Simulation summary

O vacancy in BiRhO3 in Pnma (site 8d at 0.19 0.54 0.67) was studied in r2SCAN with HSE06 band edges, where its (0/-) CTL above the VBM equals 1.03 eV, its (0/-) CTL below the CBM equals 0.68 eV, its (-/2-) CTL above the VBM equals 1.54 eV and its (-/2-) CTL below the CBM equals 0.17 eV.
Within HSE06 hybrid DFT, a selenium-on-germanium antisite defect in Ga₂GeSe in I4̄2d, #122 (remark: further charges may be stable) is found to have a (2+/+) CTL above the VBM of 1.18 eV, a (2+/+) CTL below the CBM of 0.02 eV, a (+/0) CTL above the VBM of 1.20 eV and a (+/0) CTL below the CBM of 0.00 eV.